Simulation summary

Sc2O3 (Pbcn)
functional: LDA
remark: doubtful: it includes the strain energy of another functional's geometry
total energy with respect to the Pbca structure: 9.420 meV atom⁻¹